{"formula": "W4BeB4", "sg": "C2/m", "xc": "r2SCAN", "volume of the conventional unit cell (18 atoms) [Å³]": 181.1}
{"formula": "TaSnSe2", "sg": "#187", "xc": "MACE-MPA-0 (machine-learned potential)", "volume of the conventional unit cell (4 atoms) [Å³]": 96.50}
{"formula": "spinel Si3N4", "xc": "MACE-MPA-0 (machine-learned potential)", "volume of the conventional unit cell [Å³]": 476.9, "number of formula units Z": 8}
{"formula": "rutile MgF2", "sg": "P42/mnm", "xc": "r2SCAN", "volume of the conventional unit cell (6 atoms) [Å³]": 65.10}
{"formula": "AgAlSnS4", "sg": "#82", "xc": "r2SCAN", "volume of the conventional unit cell [Å³]": 338.5, "number of formula units Z": 2, "volume per atom [Å³]": 24.18}
{"formula": "In2BP2As", "sg": "Cm", "xc": "HSE06", "volume of the conventional unit cell [Å³]": 249.8, "number of formula units Z": 2}
{"formula": "Ti2Co2Cu", "sg": "#127", "xc": "PET-OMat-S (machine-learned potential)", "volume of the conventional unit cell (10 atoms) [Å³]": 132.6}
{"formula": "TaNiCo2Cu2", "sg": "#44", "xc": "optB88-vdW", "volume of the conventional unit cell [Å³]": 146.4, "number of atoms in the cell": 12}
{"formula": "CuNbO3", "sg": "P21/c", "xc": "r2SCAN", "volume of the conventional unit cell (20 atoms) [Å³]": 221.2}
{"formula": "ZrN", "sg": "#216", "xc": "SevenNet-0 (machine-learned potential)", "volume of the conventional unit cell (Z = 4) [Å³]": 124.3}
{"formula": "MgCr5O8", "sg": "#216", "xc": "LDA", "volume of the conventional unit cell [Å³]": 566.0, "number of atoms in the cell": 56}
{"formula": "Ru3Co", "sg": "#25", "xc": "PET-OMat-S (machine-learned potential)", "volume of the conventional unit cell [Å³]": 52.07, "number of formula units Z": 1, "volume per atom [Å³]": 13.02}
{"formula": "CaEu2B10O19", "sg": "C2", "xc": "r2SCAN", "volume of the conventional unit cell (64 atoms) [Å³]": 639.4, "volume per atom [Å³]": 9.990}
{"formula": "Nb8V", "sg": "I4/mmm", "xc": "PBEsol", "volume of the conventional unit cell (18 atoms) [Å³]": 306.6}
{"formula": "C16H11N3PtS4", "sg": "#2", "xc": "r2SCAN+rVV10", "volume of the conventional unit cell [Å³]": 799.4, "number of atoms in the cell": 70, "volume per atom [Å³]": 11.42}
{"formula": "PbGe9", "sg": "R3m", "xc": "WC", "volume of the conventional unit cell (hexagonal axes) [Å³]": 757.4, "number of atoms in the cell": 30}
{"formula": "CuBO2", "sg": "I-42d", "xc": "HSE06", "volume of the conventional unit cell [Å³]": 128.5, "number of atoms in the cell": 16, "volume per atom [Å³]": 8.029}
{"formula": "Li8O(BO3)2", "sg": "#2", "xc": "r2SCAN", "volume of the conventional unit cell [Å³]": 154.7, "number of atoms in the cell": 17}
{"formula": "Ta3NbO10", "sg": "Pm", "xc": "PBEsol", "volume of the conventional unit cell [Å³]": 193.1, "number of formula units Z": 1}
{"formula": "ZrNiGe2Si2", "sg": "#5", "xc": "r2SCAN+rVV10", "volume of the conventional unit cell [Å³]": 187.2, "number of formula units Z": 2}
{"formula": "Sr2AlOsO6", "sg": "#65", "xc": "r2SCAN", "volume of the conventional unit cell (40 atoms) [Å³]": 464.8, "volume per atom [Å³]": 11.62}
{"formula": "CdHgZnS3", "sg": "#156", "xc": "r2SCAN", "volume of the conventional unit cell (Z = 2) [Å³]": 283.4, "volume per atom [Å³]": 23.62}
{"formula": "InCuO", "sg": "Aem2", "xc": "SevenNet-0 (machine-learned potential)", "volume of the conventional unit cell [Å³]": 412.2, "number of atoms in the cell": 24, "volume per atom [Å³]": 17.17}
{"formula": "HfTiGe", "sg": "R3m", "xc": "PET-OMat-S (machine-learned potential)", "volume of the conventional unit cell (hexagonal axes, Z = 3) [Å³]": 179.9}
{"formula": "Pt2RhCo4Ni", "sg": "#123", "xc": "r2SCAN", "volume of the conventional unit cell (Z = 1) [Å³]": 100.6}
{"formula": "Sc3HfCu2", "sg": "#123", "xc": "PBEsol", "volume of the conventional unit cell [Å³]": 110.3, "number of atoms in the cell": 6}
{"formula": "TbCrO4", "sg": "#98", "xc": "r2SCAN+U", "volume of the conventional unit cell [Å³]": 318.7, "number of atoms in the cell": 24}
{"formula": "LiSrCaMg2AlN4", "sg": "#12", "xc": "r2SCAN", "volume of the conventional unit cell (80 atoms) [Å³]": 1026, "volume per atom [Å³]": 12.82}
{"formula": "MgSb2Te4", "sg": "#166", "xc": "rev-vdW-DF2", "volume of the conventional unit cell (hexagonal axes) [Å³]": 654.6, "number of formula units Z": 3, "volume per atom [Å³]": 31.17}
{"formula": "NiTaF6", "sg": "Fm-3m", "xc": "MACE-MPA-0 (machine-learned potential)", "volume of the conventional unit cell (32 atoms) [Å³]": 507.2}
{"formula": "Ba3SrO8", "sg": "Immm", "xc": "r2SCAN", "volume of the conventional unit cell [Å³]": 383.3, "number of formula units Z": 2}
{"formula": "MgY4ScOs2", "sg": "#166", "xc": "PBE", "volume of the conventional unit cell (hexagonal axes) [Å³]": 538.2, "number of atoms in the cell": 24}